DFT results

Compound & Symmetry & Theory & Electrons per atom (filled shells, Ga 4s) & Band centre from the valence band top (filled shells, Ga 4s) [eV] & Electrons per atom (filled shells, Ga 4p) & Band centre from the valence band top (filled shells, Ga 4p) [eV] & Electrons per atom (filled shells, O 2p) & Band centre from the valence band top (filled shells, O 2p) [eV] \\
\hline
inverse spinel Ga$_2$MgO$_4$ & Imma, no. 74 & DFT (r2SCAN) & 0.5 & -5.38 & 0.8 & -3.24 & 5.1 & -2.05 \\